Calculated properties

Li₂AuZn [F4̄3m] was studied in r2SCAN, where its minimum plasma frequency over polarization directions equals 7.60 eV, its fraction of incident solar radiation absorbed by a flat surface equals 16 %, its plasmonic quality factor −ε_1/ε_2 at 633 nm equals 3.46, its reflectance at 633 nm equals 88 % and its visible light transmission (VLT) at 10 nm film thickness equals 47 %.
Ba₈Ge [Fm3̄m] was studied in r2SCAN, where its minimum plasma frequency over polarization directions equals 1.47 eV, its fraction of incident solar radiation absorbed by a flat surface equals 51 %, its plasmonic quality factor −ε_1/ε_2 at 633 nm equals 0.00, its reflectance at 633 nm equals 42 %, its visible light transmission (VLT) at 10 nm film thickness equals 41 % and its polarised reflectance contrast ΔR at 633 nm equals 0 points.
Within r²SCAN+rVV10, Tl₂Te₂Br [Immm] is found to have a minimum plasma frequency over polarization directions of 0.16 eV, a fraction of incident solar radiation absorbed by a flat surface of 41 %, a plasmonic quality factor −ε_1/ε_2 at 633 nm of 0.77, a reflectance at 633 nm of 67 % and a polarised reflectance contrast ΔR at 633 nm of 61 points.
Within r²SCAN+rVV10, TaNbO₄ [Cmmm] is found to have a minimum plasma frequency over polarization directions of 2.97 eV, a fraction of incident solar radiation absorbed by a flat surface of 54 %, a plasmonic quality factor −ε_1/ε_2 at 633 nm of 0.53 and a reflectance at 633 nm of 36 %.